Computed values

Task: estimate the HSE result for intermetallic HfAu₂ (I4/mmm, no. 139).
Answer: ΔEf -0.56 eV/atom

Q: What does rVV10 give for rock-salt potassium fluoride?
A: The ΔEf is -2.88 eV/atom.
Experiment gives KF (Fm-3m) a formation enthalpy of -567.3 kJ/mol, or -2.94 eV/atom (298 K).

Q: What does r²SCAN give for intermetallic Ti₃AuRh₂ (P4/mmm, no. 123)?
A: The ΔEf is -0.68 eV/atom.

Task: estimate the r²SCAN result for BaPt4Au8 (I4/mmm).
Answer: ΔEf -0.24 eV/atom

Task: estimate the r²SCAN result for the mercury uranium oxide HgUO₄ (P2₁/c, no. 14).
Answer: ΔEf -2.30 eV/atom

Q: What does SevenNet-0 (machine-learned potential) give for Y4SiO8 (C2/m)?
A: The ΔEf is -3.22 eV/atom.

Q: What does LDA give for Bi2SSe2 (R3m)?
A: The ΔEf is -0.38 eV/atom.

Task: estimate the GGA-PBEsol result for intermetallic Sr₈Ir₄Co₃Pt (R3m, no. 160).
Answer: ΔEf -0.16 eV/atom

Task: estimate the r2SCAN+SOC result for LaNaSSe (R3m, no. 160) (remark: doubtful: it includes the strain energy of another functional's geometry).
Answer: ΔEf -2.09 eV/atom

Q: What does r2SCAN+rVV10 give for the europium tin sulfide Eu₂SnS₄ (Pbam, no. 55)?
A: The ΔEf is -1.69 eV/atom.

Task: estimate the GGA-PBEsol result for Zn₂CaTeO₆ (R3, no. 146).
Answer: ΔEf -1.70 eV/atom

Q: What does r²SCAN give for intermetallic Y₂CuZn₅ (Cmcm, no. 63)?
A: The ΔEf is -0.34 eV/atom.

Q: What does r²SCAN give for the nickel rhodium selenide NiRhSe₆ (P-1, no. 2)?
A: The ΔEf is -0.25 eV/atom.

Q: What does r2SCAN+rVV10 give for the potassium uranium plutonium sulfide K₂U₂PuS₆ (C2/m, no. 12)?
A: The ΔEf is -1.85 eV/atom.

Task: estimate the r²SCAN result for intermetallic Co₄AgAl₅ (P4/mmm, no. 123).
Answer: ΔEf -0.45 eV/atom

Q: What does RPA@r2SCAN give for SrSiSO6 (P312)?
A: The ΔEf is -2.22 eV/atom.